At the r2SCAN meta-GGA level, Pd2MgLi (space group Fm-3m) shows a unit-cell volume of 230.2 Å³ and a number of formula units Z of 4.
At the PET-OMAD-S (machine-learned potential) level, PtSi2 (space group Fm-3m) shows a unit-cell volume of 190.3 Å³ and a number of atoms in the cell of 12.
At the r2SCAN meta-GGA level, Li2GaAlO4 (space group Imma) shows a unit-cell volume of 267.2 Å³ and a number of formula units Z of 4.
According to HSE06 hybrid DFT, MoAl6O12 (space group R-3) has a unit-cell volume (hexagonal axes, Z = 3) of 511.3 Å³.
According to MACE-MPA-0 (machine-learned potential), WVCN (space group R3m) has a unit-cell volume (hexagonal axes) of 113.8 Å³ and a number of formula units Z of 3.
According to HSE06 hybrid DFT, ordered In0.5Al0.5N (space group Pna2_1) has a unit-cell volume of 202.2 Å³ and a number of atoms in the cell of 16.
At the DFT (PBEsol) level, Zn2Ni4CoSi8 (space group R-3m) shows a unit-cell volume (hexagonal axes, 45 atoms) of 587.2 Å³ and a volume per atom of 13.05 Å³.
At the DFT-LDA level, SnO2 (space group P-3m1) shows a unit-cell volume (Z = 1) of 38.96 Å³.
At the r2SCAN meta-GGA level, Rb2Be3C4N8 (space group C222) shows a unit-cell volume of 492.3 Å³ and a number of atoms in the cell of 34.
At the r2SCAN meta-GGA level, ZrHf2C2 (space group R-3m) shows a unit-cell volume (hexagonal axes, Z = 3) of 228.2 Å³.
At the r2SCAN meta-GGA level, CaSiP2 (space group P4_12_12) shows a unit-cell volume (64 atoms) of 1354 Å³.
According to r2SCAN meta-GGA, Ag3SCl (space group R3) has a unit-cell volume (hexagonal axes, 15 atoms) of 324.1 Å³.
At the PET-OMat-S (machine-learned potential) level, Be2TeO (space group P-4m2) shows a unit-cell volume of 54.55 Å³ and a number of atoms in the cell of 4.
According to HSE06 hybrid DFT, InAlPt2Ta2 (space group P-4m2) has a unit-cell volume of 114.5 Å³ and a number of formula units Z of 1.
According to MACE-MPA-0 (machine-learned potential), TiHf2V (space group F-43m) has a unit-cell volume of 301.6 Å³ and a number of formula units Z of 4.
At the PET-OMat-S (machine-learned potential) level, Li2PbGeS4 (space group I-42m) shows a unit-cell volume (Z = 2) of 341.8 Å³.